Simulation summary

compound	symmetry	functional	real dielectric function ε_1(633 nm)	Im(ε) at 633 nm
Sc6Sn2C	Fm-3m, no. 225	DFT (r2SCAN)	8.2	12